## NiRhPd6 in P4/mmm
r2SCAN with spin–orbit coupling results
spin magnetization: 0.48 T

## Zr3SiN in Cmcm
MGGAC results
density of states within about 0.2 eV of the Fermi energy: 0.429 states/eV per atom